With SG4, we obtain for Zr4C2AsO (R-3m) a unit cell volume (hexagonal axes) of 338.3 Å³ and a number of atoms in the cell of 24. Calculations on RuV2O7 (Cmmm, No. 65) with r²SCAN+rVV10 yield a cell volume V of 288.0 Å³, a number of atoms in the cell of 20 and a volume per atom of 14.40 Å³. With r²SCAN+SOC, we obtain for Ag3CuAl2 (P3m1, No. 156) a volume of the unit cell of 95.23 Å³, a number of formula units Z of 1 and a volume per atom of 15.87 Å³. Calculations on TaAl5 (R-3c, No. 167) with PBE yield a unit-cell volume (hexagonal axes) of 588.2 Å³ and a number of formula units Z of 6.